Sr₂Pb₂CuFeO₆ (No. 30) by harmonic phonons (r²SCAN+U, with PBEsol+U's Born charges) => first phononic bandgap edge ratio f_upper/f_lower from r2SCAN+U (1 when there is no gap) 1, r2SCAN+U ZPE 45.8 meV atom⁻¹, vibrational entropy at 298 K (r2SCAN+U) 347 J/(mol K), vibrational heat capacity Cv at 298 K from r2SCAN+U harmonic phonons 258 J/(mol K)
VO(SeO3) (P21/c) by harmonic phonons (r²SCAN+U, with PBEsol+U's Born charges) => first phononic bandgap edge ratio f_upper/f_lower from r2SCAN+U (1 when there is no gap) 1.05, r2SCAN+U ZPE 73.5 meV atom⁻¹, vibrational entropy at 298 K (r2SCAN+U) 113.4 J/(mol K), vibrational heat capacity Cv at 298 K from r2SCAN+U harmonic phonons 109.2 J/(mol K)
Ca₂AgNi₂V₂O₈(AsO₄) (No. 14) by harmonic phonons (r²SCAN+U, with PBEsol+U's Born charges) => first phononic bandgap edge ratio f_upper/f_lower from r2SCAN+U (1 when there is no gap) 1.03, r2SCAN+U ZPE 68.1 meV atom⁻¹, vibrational entropy at 298 K (r2SCAN+U) 418 J/(mol K), vibrational heat capacity Cv at 298 K from r2SCAN+U harmonic phonons 378 J/(mol K)
AlWO₄ (No. 12) by r²SCAN+U, harmonic => first phononic bandgap edge ratio f_upper/f_lower from r2SCAN+U (1 when there is no gap) 1, r2SCAN+U ZPE 82.8 meV atom⁻¹, vibrational entropy at 298 K (r2SCAN+U) 83.4 J/(mol K)
MgMo₂O₄ (No. 227) by harmonic phonons (r²SCAN+U, with PBEsol+U's Born charges) => first phononic bandgap edge ratio f_upper/f_lower from r2SCAN+U (1 when there is no gap) 1.06, r2SCAN+U ZPE 68.8 meV atom⁻¹, vibrational entropy at 298 K (r2SCAN+U) 121.1 J/(mol K), vibrational heat capacity Cv at 298 K from r2SCAN+U harmonic phonons 131.6 J/(mol K)
tungsten(III) chloride (WCl₃) (No. 193) by harmonic phonons (r²SCAN+U+rVV10, with PBEsol+U's Born charges) => first phononic bandgap edge ratio f_upper/f_lower from r2SCAN+U (1 when there is no gap) 1.48, r2SCAN+U ZPE 34.3 meV atom⁻¹, vibrational entropy at 298 K (r2SCAN+U) 136.4 J/(mol K), vibrational heat capacity Cv at 298 K from r2SCAN+U harmonic phonons 92.0 J/(mol K)
Cu2MgO4 (I41/a), element: Mg by r²SCAN+U, harmonic => first phononic bandgap edge ratio f_upper/f_lower from r2SCAN+U (1 when there is no gap) 1.08, r2SCAN+U ZPE 71.2 meV atom⁻¹, vibrational entropy at 298 K (r2SCAN+U) 119.7 J/(mol K), phonon band centre of Mg (r2SCAN with a Hubbard U correction) 228 cm⁻¹, average force constant of magnesium (r²SCAN+U) 82 N/m, r2SCAN+U rms vibrational amplitude of Mg per Cartesian direction at 0 K 0.0585 Å
CuMg14CdO16 (Pmmm) by harmonic phonons (r²SCAN+U, with PBEsol+U's Born charges) => first phononic bandgap edge ratio f_upper/f_lower from r2SCAN+U (1 when there is no gap) 1, r2SCAN+U ZPE 69.6 meV atom⁻¹, vibrational entropy at 298 K (r2SCAN+U) 490 J/(mol K), vibrational heat capacity Cv at 298 K from r2SCAN+U harmonic phonons 605 J/(mol K)